RaOs2O6 in P41212 by r2SCAN meta-GGA => volume per atom 14.2 Å³ per atom
Au<sub>2</sub>AgIn in P3m1, no. 156 by PET-OMAD-S (machine-learned potential) => lowest zone-center optical phonon frequency (negative if imaginary) 51.51 cm^-1
double perovskite Ca<sub>2</sub>LuSbO<sub>6</sub> by r2SCAN meta-GGA => total magnetic moment per atom 0.00 μB per atom
D019 Fe3Sn in P63/mmc by r2SCAN meta-GGA => largest site-resolved magnetic moment 2.78 Bohr magnetons, magnetization 1.64 T, unsigned degree of spin polarisation at E<sub>F</sub> 33 %, energy of the lowest non-ferromagnetic order relative to the ferromagnetic state 49 meV per magnetic atom; vs lab value: ordered moment = 2.27 μB (D0_19, for Fe, 77 K), saturation magnetisation = 1.48 T (300 K)